Simulation summary

When CoPtAl2 [Pmc21] is calculated with DFT (PBEsol), the volume of the unit cell is 107.8 Å³ and the number of atoms in the cell is 8. When In4AlAs4Sb [R3m, no. 160] is calculated with DFT-LDA, the volume of the unit cell (hexagonal axes) is 832.4 Å³ and the number of formula units Z is 3. We ran DFT (PBEsol) on Zr3PAs [Cmcm, no. 63] and found that its volume of the unit cell is 392.8 Å³ and its number of atoms in the cell is 20. We ran r2SCAN meta-GGA on Ta4Al2C3 [P-3m1, no. 164] and found that its volume of the unit cell is 120.7 Å³ and its number of formula units Z is 1. When SnPb3S2SeTe [I4mm, no. 107] is calculated with DFT (PBEsol), the volume of the unit cell (Z = 4) is 900.5 Å³. When Rh2InAs [P2_1/c, no. 14] is calculated with r2SCAN meta-GGA, the volume of the unit cell is 271.7 Å³ and the number of formula units Z is 4. We ran PET-OMAD-S (machine-learned potential) on Cu3CSe [Pmmm, no. 47] and found that its volume of the unit cell is 66.13 Å³, its number of atoms in the cell is 5 and its volume per atom is 13.23 Å³. When antifluorite dirubidium selenide is calculated with LAK, the volume of the unit cell is 523.8 Å³ and the number of formula units Z is 4. We ran r2SCAN+D3(BJ)-ATM on KSrCO3F [P-6m2] and found that its volume of the unit cell is 111.1 Å³, its number of formula units Z is 1 and its volume per atom is 15.88 Å³. When Al5InGa2Te2Se6 [Pm, no. 6] is calculated with rev-vdW-DF2, the volume of the unit cell is 430.8 Å³ and the number of formula units Z is 1. When CuHg2BS4 [I-4, no. 82] is calculated with r2SCAN+rVV10, the volume of the unit cell is 303.3 Å³ and the number of atoms in the cell is 16. When ErRh3B2 [P6/mmm, no. 191] is calculated with r2SCAN meta-GGA, the volume of the unit cell (Z = 1) is 77.70 Å³. When NbW3S8 [Pmm2, no. 25] is calculated with r2SCAN+rVV10, the volume of the unit cell is 220.8 Å³ and the number of formula units Z is 1. When SrSnP [P4/nmm, no. 129] is calculated with RPBE+D3, the volume of the unit cell is 176.2 Å³, the number of atoms in the cell is 6 and the volume per atom is 29.37 Å³. When SrWO4 (strontium tungsten oxide) [Cmc2_1, no. 36] is calculated with r2SCAN meta-GGA, the volume of the unit cell is 323.5 Å³ and the number of formula units Z is 4. When PtGeO4 [P2/m, no. 10] is calculated with r2SCAN meta-GGA, the volume of the unit cell (Z = 1) is 60.66 Å³. When Au2GaAlS4 [P2/m] is calculated with r2SCANh, the volume of the unit cell is 157.6 Å³ and the number of formula units Z is 1. We ran r2SCAN meta-GGA on Rb2K2Sr3CaP4 [Fmm2, no. 42] and found that its volume of the unit cell is 1714 Å³, its number of formula units Z is 4 and its volume per atom is 35.71 Å³. When BaSI [Immm, no. 71] is calculated with DFT (PBEsol), the volume of the unit cell is 451.6 Å³, the number of atoms in the cell is 12 and the volume per atom is 37.63 Å³. When Sc8B8N3Cl [P3m1, no. 156] is calculated with r2SCAN meta-GGA, the volume of the unit cell is 223.4 Å³ and the number of atoms in the cell is 20. When Sn3Pb3S2Te4 [Pm] is calculated with BEEF-vdW, the volume of the unit cell (Z = 1) is 398.1 Å³. When ScGe2BiTe5 [P3m1, no. 156] is calculated with r2SCAN+rVV10, the volume of the unit cell (9 atoms) is 267.0 Å³. When La2MnO4 [I4/mmm, no. 139] is calculated with MACE-MPA-0 (machine-learned potential) (remark: doubtful: it relaxed to a cell whose proportions differ from the given one's by over 8%), the volume of the unit cell is 213.9 Å³, the number of formula units Z is 2 and the volume per atom is 15.28 Å³. When B4 magnesium sulphide is calculated with PET-OMat-S (machine-learned potential), the volume of the unit cell is 92.31 Å³ and the number of atoms in the cell is 4. When TaRu7 [P-6m2, no. 187] is calculated with r2SCAN meta-GGA, the volume of the unit cell (8 atoms) is 112.1 Å³. We ran DFT (PBEsol) on Lu2O3 (lutetium(III) oxide) [C2/m, no. 12] and found that its volume of the unit cell is 254.8 Å³ and its number of atoms in the cell is 20. When AgCu2Sn [R3m, no. 160] is calculated with PET-MAD-S 1.6 (machine-learned potential), the volume of the unit cell (hexagonal axes) is 378.3 Å³ and the number of formula units Z is 6. When Pb2SeTe [Pmn2_1, no. 31] is calculated with DFT (PBEsol), the volume of the unit cell is 248.7 Å³ and the number of formula units Z is 2. We ran PW91 on layered hexagonal scandium mononitride and found that its volume of the unit cell (Z = 2) is 54.23 Å³ and its volume per atom is 13.56 Å³. We ran MACE-MPA-0 (machine-learned potential) on PtTeO4 [I-4, no. 82] and found that its volume of the unit cell is 195.7 Å³, its number of formula units Z is 2 and its volume per atom is 16.31 Å³. When RbKGe2Cl6 [P2_1/m, no. 11] is calculated with r2SCAN+rVV10, the volume of the unit cell is 572.4 Å³ and the number of formula units Z is 2. When VTa2W3 [P4/mmm, no. 123] is calculated with PET-MAD-S 1.6 (machine-learned potential), the volume of the unit cell is 96.71 Å³ and the number of atoms in the cell is 6.